First-principles data

Na₂CdNiF₆ in P2₁/c, #14
functional: r2SCAN+U
energy above the convex hull: 20 meV atom⁻¹
crystallographic density Dx: 4.39 g/cc

Tl₂MnI₂Br₂ in C2/m, #12
functional: r2SCAN+U+rVV10
energy above the convex hull: 56 meV atom⁻¹
crystallographic density Dx: 5.98 g/cc
formation energy per atom including spin-orbit coupling: -0.844 eV per atom